ZrTa2Hf3 (P4/mmm, No. 123) by SevenNet-0 (machine-learned potential) => shear modulus (Hill average) 2.07 GPa, Young's modulus (Hill average) 6.16 GPa, elastic constant C11 132.8 GPa, elastic constant C12 112.1 GPa, elastic constant C13 107.7 GPa, elastic constant C33 104.5 GPa
Rb2SnBr2Cl4 (I4/mmm, No. 139) by r2SCAN+rVV10 => electrons per atom (filled shells, Rb 4p) 6.0, band centre from the valence band top (filled shells, Rb 4p) -8.91 eV, electrons per atom (filled shells, Sn 5s) 1.1, band centre from the valence band top (filled shells, Sn 5s) -7.69 eV, electrons per atom (filled shells, Sn 5p) 1.8, electrons per atom (filled shells, Br 4p) 5.4
Ga2VO4 (Imma) by r2SCAN+U => net magnetic moment 0.0 μB per atom
Sb5O7I (Pnn2, No. 34) by r2SCAN with independent particles and HSE06's gap, at 589 nm => birefringence at 589 nm, if that lies below the direct gap 0.052, refractive index at 589 nm, if that lies below the direct gap 2.22